DFT results

According to PET-OMat-S (machine-learned potential), Zr6AlSiC4 in P-6m2 has a unit cell volume of 187.5 Å³ and a number of atoms in the cell of 12.
At the r²SCAN+rVV10 level, Ba₂Y₃Te₆ (barium yttrium telluride) in C2/m shows a unit cell volume of 815.8 Å³, a number of formula units Z of 2 and a volume per atom of 37.08 Å³.
According to DFT-PBE, V5Ga2As in Pbam has a unit cell volume (16 atoms) of 224.2 Å³.
At the HISS level, K2PbBiSb in Ima2 shows a cell volume V of 862.3 Å³ and a number of formula units Z of 4.
At the BEEF-vdW level, intermetallic SrPt₂Cd₃ in P6/mmm shows a volume of the conventional unit cell of 140.6 Å³, a number of formula units Z of 1 and a volume per atom of 23.43 Å³.
At the DFT-PBEsol level, HfTi₂Cr₂N₅ (hafnium titanium chromium nitride) in R-3m (remark: not the ground state) shows a unit-cell volume (hexagonal axes, 30 atoms) of 280.7 Å³.
According to DFT-r2SCAN, Ruddlesden–Popper Sr₃V₂O₇ has a cell volume V (Z = 2) of 295.5 Å³.
According to r²SCAN+rVV10, Cs3InAs2 in Ibam has a cell volume of 945.1 Å³ and a number of atoms in the cell of 24.
According to PET-OMat-S (machine-learned potential), Y₃SbTe₂ in P-3m1 has a unit cell volume of 177.5 Å³, a number of formula units Z of 1 and a volume per atom of 29.59 Å³.
At the MACE-MPA-0 (machine-learned potential) level, Ba₃Pb₂SnS₆ (barium lead tin sulfide) in C2 shows a cell volume of 738.3 Å³ and a number of formula units Z of 2.
According to DFT-PBEsol, CaPbTi₂S₆ (calcium lead titanium sulfide) in P4/mmm has a unit-cell volume of 206.4 Å³ and a number of formula units Z of 1.
According to DFT-r2SCAN, intermetallic MnNi₈Cu₂ in C2/m has a unit-cell volume of 240.1 Å³, a number of formula units Z of 2 and a volume per atom of 10.91 Å³.
According to DFT-PBEsol, Hf₂AlN MAX phase in P6₃/mmc has a unit cell volume of 123.3 Å³ and a number of formula units Z of 2.
According to PBE+U, Pb₃Cr₂O₆ (lead chromium oxide) in R-3c has a conventional cell volume (hexagonal axes, 66 atoms) of 980.1 Å³ and a volume per atom of 14.85 Å³.
At the r²SCAN+U level, LiBa₂MoO₆ (lithium barium molybdenum oxide) in Fm-3m shows a volume of the unit cell of 544.4 Å³ and a number of atoms in the cell of 40.
According to DFT-r2SCAN, LiGaTi₂O₆ (lithium gallium titanium oxide) in R3 has a conventional cell volume (hexagonal axes, 30 atoms) of 297.3 Å³.
According to PBE+U, SrMnTaO5 in C2/c has a cell volume V (32 atoms) of 447.4 Å³ and a volume per atom of 13.98 Å³.
According to PET-OMAD-S (machine-learned potential), Sc2VN3 in P-3m1 has a cell volume V (Z = 1) of 60.20 Å³ and a volume per atom of 10.03 Å³.
According to DFT-r2SCAN, intermetallic YWFe₆Co₅ in Imm2 has a unit cell volume (Z = 2) of 339.3 Å³.
At the r²SCAN+U level, LuCu₆Ta₇O₂₂ (lutetium copper tantalum oxide) in C2 shows a conventional cell volume (72 atoms) of 868.3 Å³.
According to vdW-DF3-opt2, intermetallic ScHfCu₂ in I4/mmm has a cell volume of 131.9 Å³ and a number of atoms in the cell of 8.
According to DFT-r2SCAN, Ca2GeO4 in Pbam has a cell volume V of 166.4 Å³ and a number of atoms in the cell of 14.
According to r²SCAN+rVV10, Sn₃Cd₂S₅ (tin cadmium sulfide) in R3m has a unit cell volume (hexagonal axes, Z = 3) of 761.3 Å³.
At the DFT-r2SCAN level, Mn₂FeAuTe₄ (manganese iron gold telluride) in P222₁ shows a volume of the unit cell of 479.8 Å³, a number of atoms in the cell of 16 and a volume per atom of 29.99 Å³.